At the r²SCAN level, SnPdCu$_2$ (space group Pmmn, No. 59) shows an ε″ (interband, 0.5 eV) of 56, an ε″ (interband, 0.75 eV) of 31, an ε″ (interband, 1 eV) of 20, an ε″ (interband, 1.25 eV) of 12, an ε″ (interband, 1.5 eV) of 9.3 and an ε″ (interband, 2 eV) of 5.3.

According to r²SCAN, WRu2Ir (space group Cmcm) has an ε″ (interband, 0.5 eV) of 104, an ε″ (interband, 0.75 eV) of 49, an ε″ (interband, 1 eV) of 33, an ε″ (interband, 1.25 eV) of 35, an ε″ (interband, 1.5 eV) of 39 and an ε″ (interband, 2 eV) of 37.

At the r²SCAN level, Ta14NbSn (space group Cmmm) shows an ε″ (interband, 3 eV) of 15 and an ε″ (interband, 5 eV) of 15.

According to r²SCAN, Au$_2$PdCa$_4$ (space group R$\bar{3}$m, No. 166) has an ε″ (interband, 3 eV) of 5.5 and an ε″ (interband, 5 eV) of 4.6.

At the r²SCAN level, SnIn$_2$Rh$_2$NiLa$_3$ (space group Amm2, No. 38) shows an ε″ (interband, 0.5 eV) of 65, an ε″ (interband, 0.75 eV) of 44, an ε″ (interband, 1 eV) of 28, an ε″ (interband, 1.25 eV) of 24, an ε″ (interband, 1.5 eV) of 26 and an ε″ (interband, 2 eV) of 21.

At the r²SCAN level, NiZr$_2$ (space group Pnma, No. 62) shows an ε″ (interband, 0.5 eV) of 63, an ε″ (interband, 0.75 eV) of 43, an ε″ (interband, 1 eV) of 36, an ε″ (interband, 1.25 eV) of 33, an ε″ (interband, 1.5 eV) of 25 and an ε″ (interband, 2 eV) of 20.

According to r²SCAN, AlMg$_2$ (space group P$\bar{6}$2m, No. 189) has an ε″ (interband, 0.5 eV) of 76, an ε″ (interband, 0.75 eV) of 55, an ε″ (interband, 1 eV) of 45, an ε″ (interband, 1.25 eV) of 58, an ε″ (interband, 1.5 eV) of 58 and an ε″ (interband, 2 eV) of 24.

According to r²SCAN, SrPd2ZnAl (space group I-4m2) has an ε″ (interband, 3 eV) of 6.6 and an ε″ (interband, 5 eV) of 3.3.

According to r²SCAN, GaPt$_9$Nb$_2$ (space group P4/mmm, No. 123) has an ε″ (interband, 3 eV) of 28 and an ε″ (interband, 5 eV) of 8.0.

At the r²SCAN level, Cu$_2$Ni$_3$Y (space group P6/mmm, No. 191) shows an ε″ (interband, 3 eV) of 12 and an ε″ (interband, 5 eV) of 5.6.

According to r²SCAN, CuHf$_3$N (space group Cmcm, No. 63) has an ε″ (interband, 0.5 eV) of 36, an ε″ (interband, 0.75 eV) of 26, an ε″ (interband, 1 eV) of 25, an ε″ (interband, 1.25 eV) of 25, an ε″ (interband, 1.5 eV) of 22 and an ε″ (interband, 2 eV) of 19.

At the r²SCAN level, IrEu$_4$ (space group I4$_1$/amd, No. 141) shows an ε″ (interband, 3 eV) of 8.1 and an ε″ (interband, 5 eV) of 4.1.

According to r²SCAN, FeSi-type cobalt monosilicide has an ε″ (interband, 0.5 eV) of 28, an ε″ (interband, 0.75 eV) of 53, an ε″ (interband, 1 eV) of 29, an ε″ (interband, 1.25 eV) of 12, an ε″ (interband, 1.5 eV) of 12 and an ε″ (interband, 2 eV) of 13.

At the r²SCAN level, MgLaSi$_2$ (space group I4$_1$/amd, No. 141) shows an ε″ (interband, 3 eV) of 16 and an ε″ (interband, 5 eV) of 8.0.

At the r²SCAN level, In$_2$ZrSc (space group P4/mmm, No. 123) shows an ε″ (interband, 3 eV) of 15 and an ε″ (interband, 5 eV) of 12.

At the r²SCAN level, Sr2PtGe3 (space group Fmmm) shows an ε″ (interband, 0.5 eV) of 31, an ε″ (interband, 0.75 eV) of 27, an ε″ (interband, 1 eV) of 17, an ε″ (interband, 1.25 eV) of 15, an ε″ (interband, 1.5 eV) of 11 and an ε″ (interband, 2 eV) of 12.